Computed values

- MnCd3Te4 (space group R3m), no spin: GGA-PBEsol energy relative to the FM-initialized state 1799 meV per Mn atom